compound; symmetry; method; energy above hull [meV/atom]; cohesive energy [eV/atom]; states at Fermi level [per eV per atom]; unenhanced Sommerfeld coefficient [mJ/(mol K²)]; density [g/cm³]; formation energy with spin-orbit coupling [eV/atom]
SrLaPd2Sb2; P-3m1; r²SCAN+rVV10; 0.0; 4.59; 0.26; 3.66; 7.24; -1.144